Computed values

MoP2O7 [C2/c] by r2SCAN+U -> net moment 2.0 μB per formula unit
Ti28Au12Si2C21 [P-3, #147] by r2SCAN meta-GGA -> net moment 0.00 μB per formula unit
InB3O6 [C2, #5] by r2SCAN meta-GGA -> net moment 0.00 μB per formula unit
Li3AlP2 [Ibam, #72] by r2SCAN meta-GGA -> net moment 0.00 μB per formula unit
Ba2Mg4Mn2Rh3Pd4 [R-3m] by r2SCAN+rVV10 (remark: the magnetic order is undecided) -> net moment 9.39 μB per formula unit
Fe2CoPt3Ni2 [Pmm2, #25] by AM05 (remark: another spin order may be lower) -> net moment 10.31 μB per formula unit
CoNiCu4 [R-3m, #166] by DFT (PBEsol) (remark: another spin order may be lower) -> net moment 1.50 μB per formula unit
ZrFe6Ge6 [P6/mmm] by DFT (PBEsol) (remark: other calculations of this phase find no net moment) -> net moment 10.86 μB per formula unit
CaCd2Fe(SO4)4 [Pm, #6] by r2SCAN meta-GGA (remark: the magnetic order is undecided) -> net moment 4.00 μB per formula unit
RbKPaO4 [I4mm, #107] by r2SCAN meta-GGA -> net moment 1.00 μB per formula unit
KLi2P [Pmmn, #59] by r2SCAN meta-GGA -> net moment 0.00 μB per formula unit
GaSn3As5 [P-4, #81] by r2SCAN+rVV10 -> net moment 0.00 μB per formula unit
rock-salt ZrN [Fm-3m] by r2SCAN meta-GGA -> net moment 0.00 μB per formula unit
orthorhombic YNiO3 perovskite by HSE06 hybrid DFT -> net moment 1.0 μB per formula unit
Cr3Co [Pm-3n, #223] by DFT (PBEsol) -> net moment 1.37 μB per formula unit
Co3Al2Si3O12 garnet by r2SCAN0 (remark: in its own antiferromagnetic order) -> net moment 0.00 μB per formula unit
Rb2PdCrS4 [Fddd] by r2SCAN+rVV10 -> net moment 0.00 μB per formula unit
AgRhS2 [R3m] by r2SCAN meta-GGA -> net moment 0.00 μB per formula unit
TaFe2Rh [I4/mmm, #139] by DFT (PBEsol) (remark: another spin order may be lower) -> net moment 4.22 μB per formula unit
MgTeO3 [R3c, #161] by r2SCAN+rVV10 -> net moment 0.00 μB per formula unit
Mg56GeSi7N48 [F222, #22] by r2SCAN meta-GGA -> net moment 0.00 μB per formula unit
RaBr2 [Pnma] by r2SCAN+rVV10 -> net moment 0.00 μB per formula unit
Ru3Au5 [Pmmn, #59] by r2SCAN meta-GGA -> net moment 0.00 μB per formula unit
InMnHfF7 [Cmcm, #63] by r2SCAN meta-GGA (remark: another spin order may be lower) -> net moment 5.0 μB per formula unit
Ce3AgSiS7 [P63, #173] by r2SCAN meta-GGA -> net moment 0.00 μB per formula unit
IrCuB [Fdd2] by r2SCAN meta-GGA -> net moment 0.00 μB per formula unit
CrVO4 [Imma] by r2SCAN+U -> net moment 0.00 μB per formula unit
Gd12Al20O47S [P1] by r2SCAN meta-GGA (remark: the magnetic order is undecided) -> net moment 14.00 μB per formula unit
BiIO6 [R3, #146] by r2SCAN+rVV10 -> net moment 0.00 μB per formula unit
Ag2FeBr4 [Cmmm, #65] by DFT (PBEsol) (remark: another spin order may be lower) -> net moment 4.00 μB per formula unit
Mn3Ni7 [C2/m, #12] by DFT (PBEsol) (remark: not the ground state) -> net moment 12.62 μB per formula unit
Ca2PH [R-3m] by r2SCAN+rVV10 -> net moment 0.00 μB per formula unit